Crystal	Space group	Functional	Result
Y5Te2	C2/c	r²SCAN+rVV10	cohesive energy 4.64 eV/atom; density 5.41 g/cm³; formation energy with spin-orbit coupling -0.818 eV/atom
BaCa5	P4/mmm	DFT-r2SCAN	cohesive energy 2.06 eV/atom; density 2.01 g/cm³
KPuCl6	C2/m	r²SCAN+rVV10	cohesive energy 3.47 eV/atom; density 3.52 g/cm³; formation energy with spin-orbit coupling -1.954 eV/atom